Simulation summary

ZrBr2Cl2 (No. 13) / r2SCAN+rVV10 / theoretical least direct gap 3.31 eV
Ca4ZnO5 (No. 79) / hybrid DFT (HSE06) / theoretical least direct gap 4.94 eV
MgZrCl6 (No. 163) / hybrid DFT (HSE06) / theoretical least direct gap 4.88 eV / theoretical band gap with spin-orbit coupling 4.84 eV
Fr2SiS3 (C2/m) / hybrid DFT (HSE06) / theoretical least direct gap 4.01 eV / theoretical band gap with spin-orbit coupling 3.96 eV / theoretical least direct gap with spin-orbit coupling 3.99 eV
ZrTiS6 (No. 6) / hybrid DFT (HSE06) / theoretical least direct gap 1.50 eV / theoretical band gap with spin-orbit coupling 1.47 eV
MgFe2F6 (No. 58) / hybrid DFT (HSE06) / theoretical least direct gap 3.84 eV
Al4Si3N8 (No. 160) / hybrid DFT (HSE06) / theoretical least direct gap 2.68 eV / density 3.26 g/cm³ / energy above competing phases 276 meV/atom
Ba6P2S3 (No. 164) / hybrid DFT (HSE06) / theoretical least direct gap 2.01 eV
NaAg2US4 (No. 119) / hybrid DFT (HSE06) / theoretical least direct gap 0.48 eV
Cs2CdI3Br (No. 71) / hybrid DFT (HSE06) / theoretical least direct gap 2.95 eV / theoretical band gap with spin-orbit coupling 2.49 eV / theoretical least direct gap with spin-orbit coupling 2.64 eV
KCaAsO4·8H2O (No. 38) / hybrid DFT (HSE06) / theoretical least direct gap 6.55 eV / theoretical band gap with spin-orbit coupling 6.38 eV
Ba2LaSbO6 (No. 148) / hybrid DFT (HSE06) / theoretical least direct gap 5.92 eV / theoretical band gap with spin-orbit coupling 5.86 eV / theoretical least direct gap with spin-orbit coupling 5.93 eV